Computed values

When c-BN(110) covered by TiC(100) is calculated with r2SCAN+rVV10, the shortest distance across is 3.03 Å and the interface dipole is 0.07 eV.